Simulation summary

Compound, Space group, Functional, Remark, Electron drift velocity under an applied field of 100 kV/cm [10⁷ cm/s]
rhombohedral GaSiTe, R-3m, ensemble Monte Carlo (on r2SCAN's valleys corrected by HSE06), with couplings borrowed from higher states, 0.60